[r2SCAN+rVV10] C₉H₁₁N₃S₂ (space group P-1, #2): unit cell volume = 501.5 Å³, number of formula units Z = 2
[DFT (r2SCAN)] scandium(III) selenide (space group P2₁/m, #11): unit cell volume (Z = 2) = 247.6 Å³, volume per atom = 24.76 Å³
[DFT (r2SCAN)] Mg₂S₂Cl₃ (space group C2, #5): unit cell volume (28 atoms) = 719.0 Å³
[DFT (r2SCAN)] zinc sulphide (space group P6₄22, #181): unit cell volume = 106.5 Å³, number of atoms in the cell = 6
[MACE-MPA-0 (machine-learned potential)] ScHf₂Nb (space group Pmm2, #25): unit cell volume = 85.43 Å³, number of atoms in the cell = 4
[r2SCAN+rVV10] FeAs2 (space group Pnnm): unit cell volume = 90.24 Å³, number of formula units Z = 2
[DFT (r2SCAN)] germania (space group C2/c, #15): unit cell volume = 630.7 Å³, number of formula units Z = 16
[DFT (PBEsol)] FeGe₂SeTe₂ (space group C2/m, #12): unit cell volume = 267.9 Å³, number of atoms in the cell = 12
[SOGGA11-X] ytterbium(II) bromide (space group Pnnm, #58): unit cell volume (Z = 2) = 194.4 Å³
[DFT (r2SCAN)] CaY5 (space group P4/mmm): unit cell volume = 209.7 Å³, number of formula units Z = 1
[rev-vdW-DF2] HgPSe₂S (space group P-1, #2): unit cell volume = 251.7 Å³, number of atoms in the cell = 10
[DFT (PBEsol)] CaCo₂B₂O (space group I4/mmm, #139): unit cell volume (12 atoms) = 121.4 Å³